Y<sub>4</sub>MgNi (space group F-43m, no. 216); DFT-r2SCAN; formation energy relative to the convex hull 0.0 meV/atom; cohesive energy of the solid 3.99 eV/atom; density of states at the Fermi level 1.08 per eV per atom; bare Sommerfeld coefficient 15.30 mJ/(mol K²); density 4.52 g/cc